{"formula": "cubic UNi4In", "sg": "F-43m", "xc": "PBEsol+U", "net magnetic moment per f.u. [μ_B]": 0.24}
{"formula": "Ca3FeO", "sg": "Pm-3m", "xc": "DFT (PBEsol)", "remark": "another spin order may be lower", "net magnetic moment per f.u. [μ_B]": 2.28}
{"formula": "orthorhombic ThScMn4", "sg": "Cmc21", "xc": "r2SCAN meta-GGA", "net magnetic moment per f.u. [μ_B]": 0.01}
{"formula": "hexagonal SrTl2", "sg": "P63/mmc", "xc": "r2SCAN meta-GGA", "net magnetic moment per f.u. [μ_B]": 0.00}
{"formula": "Ca2CuO2Cl", "sg": "R-3m", "xc": "r2SCAN meta-GGA", "net magnetic moment per f.u. [μ_B]": 0.00}
{"formula": "monoclinic Hf2SnO5", "sg": "P21/c", "xc": "HSE06 hybrid DFT", "net magnetic moment per f.u. [μ_B]": 0.00}
{"formula": "orthorhombic TlPbLaF6", "sg": "Imm2", "xc": "r2SCAN meta-GGA", "net magnetic moment per f.u. [μ_B]": 0.00}
{"formula": "monoclinic Sc2PdSi2", "sg": "C2/m", "xc": "r2SCAN meta-GGA", "net magnetic moment per f.u. [μ_B]": 0.54}
{"formula": "tetragonal Zr5CrSb2", "sg": "I4/mcm", "xc": "r2SCAN meta-GGA", "net magnetic moment per f.u. [μ_B]": 0.00}
{"formula": "orthorhombic FeCoNi5Pt", "sg": "Immm", "xc": "DFT (PBEsol)", "remark": "another spin order may be lower", "net magnetic moment per f.u. [μ_B]": 8.06}
{"formula": "Ca2NiCoN2", "sg": "Pmmm", "xc": "r2SCAN meta-GGA", "net magnetic moment per f.u. [μ_B]": 0.00}
{"formula": "BaDy2CuO5", "sg": "Pnma", "xc": "r2SCAN+D4", "remark": "in its own antiferromagnetic order; 4f moments left out", "net magnetic moment per f.u. [μ_B]": 0.00}